First-principles data

When SrLa4Ag5 (No. 123) is calculated with r2SCAN, the bare intraband plasma frequency ħω_p is 4.11 eV, the minimum unscreened ħω_p over polarizations is 3.24 eV, the energy of the lowest plasmon mode is 10.61 eV, the plasmonic quality factor −ε_1/ε_2 at 633 nm is 0.27, the absorptance averaged over the solar spectrum in the opaque limit is 41 % and the light transmittance τ_v of a 10 nm layer is 39 %.
When V4AuC3 (No. 194) is calculated with r2SCAN, the bare intraband plasma frequency ħω_p is 2.90 eV, the minimum unscreened ħω_p over polarizations is 2.04 eV, the energy of the lowest plasmon mode is 12.36 eV, the plasmonic quality factor −ε_1/ε_2 at 633 nm is 0.38, the absorptance averaged over the solar spectrum in the opaque limit is 38 % and the light transmittance τ_v of a 10 nm layer is 23 %.
We ran r2SCAN on Ir2ZnB (P63/mmc) and found that its bare intraband plasma frequency ħω_p is 7.55 eV, its minimum unscreened ħω_p over polarizations is 7.11 eV, its energy of the lowest plasmon mode is 17.80 eV, its absorptance averaged over the solar spectrum in the opaque limit is 33 %, its light transmittance τ_v of a 10 nm layer is 22 % and its width of the hyperbolic region is 0.00 eV.
When BaAu2Ge (I-4m2) is calculated with r2SCAN, the bare intraband plasma frequency ħω_p is 2.52 eV, the minimum unscreened ħω_p over polarizations is 2.31 eV, the absorptance averaged over the solar spectrum in the opaque limit is 57 %, the light transmittance τ_v of a 10 nm layer is 22 %, the width of the hyperbolic region is 0.00 eV and the mean ε2 over 800–2500 nm (interband only, no Drude term) is 6.9.
When Y2Mg3Ag2 (C2/m) is calculated with r2SCAN, the bare intraband plasma frequency ħω_p is 4.53 eV, the minimum unscreened ħω_p over polarizations is 4.05 eV, the energy of the lowest plasmon mode is 10.94 eV, the plasmonic quality factor −ε_1/ε_2 at 633 nm is 0.85, the absorptance averaged over the solar spectrum in the opaque limit is 30 % and the light transmittance τ_v of a 10 nm layer is 37 %.
We ran r2SCAN on La2ScMg5 (No. 139) and found that its bare intraband plasma frequency ħω_p is 3.12 eV, its minimum unscreened ħω_p over polarizations is 2.54 eV, its energy of the lowest plasmon mode is 10.94 eV, its plasmonic quality factor −ε_1/ε_2 at 633 nm is 0.37, its absorptance averaged over the solar spectrum in the opaque limit is 36 % and its light transmittance τ_v of a 10 nm layer is 24 %.
When V2FeNi (No. 123) is calculated with r2SCAN, the bare intraband plasma frequency ħω_p is 5.05 eV, the minimum unscreened ħω_p over polarizations is 4.79 eV, the energy of the lowest plasmon mode is 15.44 eV, the absorptance averaged over the solar spectrum in the opaque limit is 40 %, the light transmittance τ_v of a 10 nm layer is 20 % and the width of the hyperbolic region is 0.00 eV.
When Ti2FeNi9 (No. 123) is calculated with r2SCAN, the bare intraband plasma frequency ħω_p is 2.60 eV, the minimum unscreened ħω_p over polarizations is 2.45 eV, the energy of the lowest plasmon mode is 12.05 eV, the plasmonic quality factor −ε_1/ε_2 at 633 nm is 0.14, the absorptance averaged over the solar spectrum in the opaque limit is 34 % and the light transmittance τ_v of a 10 nm layer is 10 %.
When In2GaBi (No. 11) is calculated with r²SCAN+rVV10, the bare intraband plasma frequency ħω_p is 6.97 eV, the minimum unscreened ħω_p over polarizations is 6.39 eV, the energy of the lowest plasmon mode is 12.26 eV, the plasmonic quality factor −ε_1/ε_2 at 633 nm is 1.5, the absorptance averaged over the solar spectrum in the opaque limit is 15 % and the light transmittance τ_v of a 10 nm layer is 13 %.
We ran r2SCAN on RhPdSn6 (C2/m) and found that its bare intraband plasma frequency ħω_p is 4.19 eV, its energy of the lowest plasmon mode is 13.62 eV, its plasmonic quality factor −ε_1/ε_2 at 633 nm is 0.49, its absorptance averaged over the solar spectrum in the opaque limit is 30 %, its light transmittance τ_v of a 10 nm layer is 19 % and its width of the hyperbolic region is 0.00 eV.
When HfZr5 (No. 189) is calculated with r2SCAN, the bare intraband plasma frequency ħω_p is 3.71 eV, the minimum unscreened ħω_p over polarizations is 3.59 eV, the plasmonic quality factor −ε_1/ε_2 at 633 nm is 0.05, the absorptance averaged over the solar spectrum in the opaque limit is 38 % and the light transmittance τ_v of a 10 nm layer is 15 %.
When YMg2Pd9 (R-3m) is calculated with r2SCAN, the bare intraband plasma frequency ħω_p is 3.82 eV, the minimum unscreened ħω_p over polarizations is 3.15 eV, the energy of the lowest plasmon mode is 8.68 eV, the plasmonic quality factor −ε_1/ε_2 at 633 nm is 0.53, the absorptance averaged over the solar spectrum in the opaque limit is 33 % and the light transmittance τ_v of a 10 nm layer is 27 %.
We ran r2SCAN on RhPd2Cu (No. 123) and found that its bare intraband plasma frequency ħω_p is 6.16 eV, its minimum unscreened ħω_p over polarizations is 5.61 eV, its energy of the lowest plasmon mode is 7.88 eV, its plasmonic quality factor −ε_1/ε_2 at 633 nm is 0.75, its absorptance averaged over the solar spectrum in the opaque limit is 27 % and its light transmittance τ_v of a 10 nm layer is 19 %.
When TiTa2W2Mo4 (No. 12) is calculated with r2SCAN, the bare intraband plasma frequency ħω_p is 6.15 eV, the minimum unscreened ħω_p over polarizations is 5.33 eV, the energy of the lowest plasmon mode is 15.17 eV, the plasmonic quality factor −ε_1/ε_2 at 633 nm is 0.04, the absorptance averaged over the solar spectrum in the opaque limit is 36 % and the light transmittance τ_v of a 10 nm layer is 17 %.
When Ca3Zn4Ge4 (Immm) is calculated with r2SCAN, the bare intraband plasma frequency ħω_p is 3.43 eV, the minimum unscreened ħω_p over polarizations is 1.42 eV, the energy of the lowest plasmon mode is 13.75 eV, the absorptance averaged over the solar spectrum in the opaque limit is 53 %, the light transmittance τ_v of a 10 nm layer is 22 % and the width of the hyperbolic region is 0.28 eV.
We ran r²SCAN+rVV10 on Ni5SnS2 (I4/mmm) and found that its bare intraband plasma frequency ħω_p is 3.11 eV, its minimum unscreened ħω_p over polarizations is 0.72 eV, its energy of the lowest plasmon mode is 10.40 eV, its plasmonic quality factor −ε_1/ε_2 at 633 nm is 0.27, its absorptance averaged over the solar spectrum in the opaque limit is 41 % and its light transmittance τ_v of a 10 nm layer is 26 %.
We ran r2SCAN on WCr (No. 74) and found that its bare intraband plasma frequency ħω_p is 4.45 eV, its minimum unscreened ħω_p over polarizations is 3.97 eV, its energy of the lowest plasmon mode is 11.04 eV, its absorptance averaged over the solar spectrum in the opaque limit is 38 %, its light transmittance τ_v of a 10 nm layer is 13 % and its width of the hyperbolic region is 0.00 eV.
We ran r2SCAN on CrMnRuSb (No. 216) and found that its bare intraband plasma frequency ħω_p is 2.60 eV, its energy of the lowest plasmon mode is 20.01 eV, its absorptance averaged over the solar spectrum in the opaque limit is 53 %, its light transmittance τ_v of a 10 nm layer is 22 % and its mean ε2 over 800–2500 nm (interband only, no Drude term) is 17.
When Y2Pt3P (No. 69) is calculated with r2SCAN, the bare intraband plasma frequency ħω_p is 2.28 eV, the minimum unscreened ħω_p over polarizations is 1.80 eV, the energy of the lowest plasmon mode is 14.22 eV, the plasmonic quality factor −ε_1/ε_2 at 633 nm is 0.16, the absorptance averaged over the solar spectrum in the opaque limit is 43 % and the light transmittance τ_v of a 10 nm layer is 28 %.
When Pd3PtCu2 (No. 65) is calculated with r2SCAN, the bare intraband plasma frequency ħω_p is 5.37 eV, the minimum unscreened ħω_p over polarizations is 4.84 eV, the plasmonic quality factor −ε_1/ε_2 at 633 nm is 0.83, the absorptance averaged over the solar spectrum in the opaque limit is 27 %, the light transmittance τ_v of a 10 nm layer is 24 % and the width of the hyperbolic region is 0.00 eV.
We ran r2SCAN on Y2CuAu (No. 38) and found that its bare intraband plasma frequency ħω_p is 3.76 eV, its minimum unscreened ħω_p over polarizations is 3.25 eV, its energy of the lowest plasmon mode is 12.06 eV, its plasmonic quality factor −ε_1/ε_2 at 633 nm is 0.79, its absorptance averaged over the solar spectrum in the opaque limit is 37 % and its light transmittance τ_v of a 10 nm layer is 41 %.
We ran r2SCAN on Nb2MnFe (No. 225) and found that its bare intraband plasma frequency ħω_p is 4.03 eV, its energy of the lowest plasmon mode is 21.03 eV, its absorptance averaged over the solar spectrum in the opaque limit is 38 %, its light transmittance τ_v of a 10 nm layer is 12 % and its mean ε2 over 800–2500 nm (interband only, no Drude term) is 46.
When LaYInGa (No. 99) is calculated with r2SCAN, the bare intraband plasma frequency ħω_p is 3.64 eV, the minimum unscreened ħω_p over polarizations is 3.10 eV, the energy of the lowest plasmon mode is 11.04 eV, the plasmonic quality factor −ε_1/ε_2 at 633 nm is 0.15, the absorptance averaged over the solar spectrum in the opaque limit is 39 % and the light transmittance τ_v of a 10 nm layer is 19 %.
When HgBiAs (No. 160) is calculated with r²SCAN+rVV10, the bare intraband plasma frequency ħω_p is 2.68 eV, the energy of the lowest plasmon mode is 12.26 eV, the interband absorption edge is 0.38 eV, the absorptance averaged over the solar spectrum in the opaque limit is 50 %, the light transmittance τ_v of a 10 nm layer is 14 % and the width of the hyperbolic region is 0.00 eV.